Simulation summary

YWN3 in Ama2 (temperature: 300) was studied in self-consistent phonons (a learned potential corrected by PBEsol, on DFT's structure as the potential relaxed it when warm), where its phonon entropy S_ph (300 K, SCPH, PBEsol-corrected machine-learning force field) equals 91.5 J/(mol K) and its dynamical stabilization temperature (SCPH, PBEsol-corrected potential) equals 0.0 K.
Within a learned potential, harmonic, on a structure that the potential relaxed and DFT didn't, Cr(SO4)F in C2/c is found to have an upper-to-lower edge frequency ratio of the lowest phonon band gap (machine-learning potential, 1 if no gap) of 1.07, a ZPE (MLIP) of 94.9 meV/atom and a MLIP vibrational entropy S_vib at 298 K of 107.1 J/(mol K).